## strontium gallium phosphide SrGaP (space group Cmcm), temperature: 300, grain: 20
Boltzmann equation in the hybrid HSE06 results
mean width of the phonons, as a share of their frequency, at 300 K by the Boltzmann equation in HSE06: 1.56 %
share of the lattice thermal conductivity that is tunnelling between modes at 300 K by the Boltzmann equation in HSE06: 1.77 %